At the r2SCAN level, Li2WMo3N6 (space group #193) shows a unit cell volume of 225.6 Å³ and a number of formula units Z of 2.
According to RPBE, ordered Sc0.5In0.5N (space group #123) has a volume of the unit cell of 50.08 Å³ and a number of atoms in the cell of 4.
At the PBEsol level, Si3Ge3N8 (space group R-3m) shows a volume of the unit cell (hexagonal axes) of 381.3 Å³ and a number of atoms in the cell of 42.
According to PBEsol+D3, Mg5ZnSe6 (space group #65) has a volume of the conventional unit cell of 474.6 Å³ and a number of atoms in the cell of 24.
According to PBEsol, lithium zinc nitride (LiZnN) (space group #216) has a conventional cell volume (Z = 4) of 114.7 Å³.
According to MACE-MPA-0 (machine-learned potential), cobalt monosilicide (CoSi) (space group #194) has a cell volume of 48.70 Å³, a number of atoms in the cell of 4 and a volume per atom of 12.18 Å³.
At the r2SCAN+rVV10 level, β-lithium orthovanadate shows a volume of the unit cell (Z = 2) of 166.1 Å³.
According to vdW-DF-cx, AuCuInGaTe4 (space group #82) has a volume of the unit cell of 493.2 Å³ and a number of formula units Z of 2.
According to r2SCAN+rVV10, RbBi2VO6 (space group #9) has a volume of the unit cell of 676.8 Å³ and a number of atoms in the cell of 40.
At the PBE level, KTaS3 (space group #221) shows a cell volume V (5 atoms) of 114.0 Å³ and a volume per atom of 22.80 Å³.
At the AM05 level, Hf4AlB2Te (space group #187) shows a unit cell volume (Z = 1) of 142.2 Å³ and a volume per atom of 17.77 Å³.
At the rSCAN level, Al4PAsSb2 (space group P-4m2) shows a volume of the conventional unit cell (8 atoms) of 202.2 Å³.